Simulation summary

Task: estimate the r2SCAN+rVV10 result for monoclinic RbHgSbSe3 (P21/c, no. 14).
Answer: single-crystal elastic constant C46 -3.0 GPa

Q: What does r2SCAN meta-GGA give for MgZr2Rh4Zn (R-3m)?
A: The single-crystal elastic constant C11 is 275 GPa, the single-crystal elastic constant C12 is 130 GPa, the single-crystal elastic constant C13 is 122 GPa, the single-crystal elastic constant C33 is 281 GPa, the single-crystal elastic constant C44 is 64.9 GPa and the single-crystal elastic constant C14 is -9.8 GPa.

Task: estimate the r2SCAN meta-GGA result for η-Ti4Ni2N.
Answer: single-crystal elastic constant C11 335 GPa, single-crystal elastic constant C12 125 GPa and single-crystal elastic constant C44 90.8 GPa

Q: What does r2SCAN+rVV10 give for monoclinic CoCrSe4 (P2/m, no. 10)?
A: The single-crystal elastic constant C11 is 54.6 GPa, the single-crystal elastic constant C12 is 38.2 GPa, the single-crystal elastic constant C13 is 40.0 GPa, the single-crystal elastic constant C22 is 131 GPa, the single-crystal elastic constant C23 is 40.1 GPa and the single-crystal elastic constant C33 is 114 GPa.